crystal	symmetry	method	result
Li<sub>4</sub>RhN<sub>2</sub>	P6<sub>3</sub>/mmc	r²SCAN	total spin moment per formula unit 0.00 μB
Sr2CuNb5O10	Pma2	r²SCAN	magnetic moment per formula unit 0.00 μB
thorium nitride chloride (ThNCl)	P4/nmm	r2SCAN+D4	net moment per formula unit 0.00 μB
SiTeS	P-1	r2SCAN+rVV10	magnetic moment 0.00 μB per formula unit